hexagonal close-packed Lu, +2% uniaxial strain along [0001], other dimensions held by GGA-PBEsol -> density of states within about 0.2 eV of the Fermi energy 1.680 states/eV per atom, mean carrier speed at the Fermi energy 3.127 10⁵ m/s, intraband plasma frequency ωp (isotropic average) 4.262 eV, Drude ħω_p (ab-plane component) 3.616 eV, ωp ∥ c 5.324 eV, orientationally averaged ρλ figure of merit 9.460 10⁻¹⁶ Ω m²
B2 YRh by TPSS -> density of states within about 0.2 eV of the Fermi energy 0.528 states/eV per atom, mean carrier speed at the Fermi energy 4.929 10⁵ m/s
AuCu3-type YIn3 (Pm-3m) by r²SCAN -> density of states within about 0.2 eV of the Fermi energy 0.422 states/eV per atom, mean carrier speed at the Fermi energy 7.323 10⁵ m/s
TaSSe, sheet, two layers, turned 180°, Se over S by rev-vdW-DF2 -> density of states within about 0.2 eV of the Fermi energy 0.802 states/eV per atom, interlayer binding energy of the bilayer 0.284 J m-2
delta-TiH2, -1% biaxial strain in the (001) plane by r²SCAN -> density of states within about 0.2 eV of the Fermi energy 0.483 states/eV per atom, mean carrier speed at the Fermi energy 1.998 10⁵ m/s, intraband plasma frequency ωp (isotropic average) 2.989 eV, Drude ħω_p (ab-plane component) 2.974 eV, ωp ∥ c 3.018 eV, orientationally averaged ρλ figure of merit 13.11 10⁻¹⁶ Ω m²
2H-LaBr2 (P63/mmc), atomically thin sheet, 1 layer by LDA -> density of states within about 0.2 eV of the Fermi energy 1.440 states/eV per atom
Mg2FeBr6 (magnesium iron bromide) (Fm-3m) by WC -> density of states within about 0.2 eV of the Fermi energy 0.698 states/eV per atom, spin polarization P close to the Fermi level -33.78 %, highest spin magnetic moment among all atomic sites 3.386 Bohr magnetons
YLiGe (yttrium lithium germanide) (P63mc) by GGA-PBEsol -> density of states within about 0.2 eV of the Fermi energy 0.183 states/eV per atom, shear modulus (VRH average) 57.36 GPa, isotropic Young's modulus in the Voigt–Reuss–Hill (VRH) scheme 133.8 GPa, C11 145.6 GPa, C12 27.42 GPa, C13 36.06 GPa
CoPtSi4 (cobalt platinum silicide) (R-3m) by r²SCAN -> density of states within about 0.2 eV of the Fermi energy 0.178 states/eV per atom
intermetallic AuGa2 (Fm-3m), +3% biaxial strain in the (001) plane, other dimensions held by GGA-PBEsol -> density of states within about 0.2 eV of the Fermi energy 0.331 states/eV per atom, mean carrier speed at the Fermi energy 10.98 10⁵ m/s, intraband plasma frequency ωp (isotropic average) 7.488 eV, Drude ħω_p (ab-plane component) 7.572 eV, ωp ∥ c 7.317 eV, orientationally averaged ρλ figure of merit 10.29 10⁻¹⁶ Ω m²
intermetallic AgMgAuSn (F-43m), on the lattice of LiMgAuSn by GGA-PBEsol -> density of states within about 0.2 eV of the Fermi energy 0.287 states/eV per atom, mean carrier speed at the Fermi energy 8.821 10⁵ m/s
CrB-type NiB, +3% biaxial strain in the (001) plane, other dimensions held by r²SCAN -> density of states within about 0.2 eV of the Fermi energy 0.297 states/eV per atom, mean carrier speed at the Fermi energy 4.537 10⁵ m/s, intraband plasma frequency ωp (isotropic average) 4.870 eV, orientationally averaged ρλ figure of merit 11.21 10⁻¹⁶ Ω m², strain energy Es 26.26 meV per atom, average in-plane normal stress (+ tensile, − compressive) 16.52 GPa
fcc Cu, +2% uniaxial strain along [111] by PBE+D3 -> density of states within about 0.2 eV of the Fermi energy 0.294 states/eV per atom, mean carrier speed at the Fermi energy 11.04 10⁵ m/s, intraband plasma frequency ωp (isotropic average) 9.095 eV, Drude ħω_p (ab-plane component) 9.108 eV, ωp ∥ c 9.069 eV, orientationally averaged ρλ figure of merit 6.596 10⁻¹⁶ Ω m² [observed: unstrained Cu (Fm-3m): plasma energy = 9 eV (approximate, Drude plasma energy), plasma energy = 9.3 eV (optical constants), plasma energy = 9.3 eV (bulk, Drude parameter)]
B2 TiRu (Pm-3m) by GGA-PBE -> density of states within about 0.2 eV of the Fermi energy 0.255 states/eV per atom, mean carrier speed at the Fermi energy 7.328 10⁵ m/s, intraband plasma frequency ωp (isotropic average) 4.973 eV, orientationally averaged ρλ figure of merit 14.47 10⁻¹⁶ Ω m²
In (Cmce) by optB88-vdW -> density of states within about 0.2 eV of the Fermi energy 0.278 states/eV per atom, mean carrier speed at the Fermi energy 6.391 10⁵ m/s
intermetallic Hf2CuAl (I4/mmm), on the lattice of Ti2CuAl by GGA-PBE -> density of states within about 0.2 eV of the Fermi energy 0.766 states/eV per atom, mean carrier speed at the Fermi energy 4.845 10⁵ m/s